At the r2SCAN level, Y₅ScRh₃Pd₃ (Imm2) shows a unit cell volume of 481.9 Å³ and a number of formula units Z of 2. At the PBEsol level, rutile TiO2 (P42/mnm) shows a volume of the unit cell (Z = 2) of 62.11 Å³ and a volume per atom of 10.35 Å³. According to PBEsol, PbSi₄ (I4̄m2) has a cell volume of 464.8 Å³ and a number of formula units Z of 4. According to r2SCAN, witherite (BaCO₃) has a unit-cell volume of 305.2 Å³, a number of atoms in the cell of 20 and a volume per atom of 15.26 Å³. At the r2SCAN level, C54 RuAl₂ shows a unit cell volume of 329.8 Å³, a number of formula units Z of 8 and a volume per atom of 13.74 Å³. According to HSE06, KBaSb (P6̄2m) has a unit-cell volume of 368.6 Å³ and a number of formula units Z of 3. According to PET-MAD-S 1.6 (machine-learned potential), In₅AlAs₆ (P4̄m2) has a volume of the unit cell of 329.0 Å³, a number of atoms in the cell of 12 and a volume per atom of 27.41 Å³. At the LDA level, CaHgF₄ (P4/mmm) shows a cell volume (6 atoms) of 78.91 Å³ and a volume per atom of 13.15 Å³.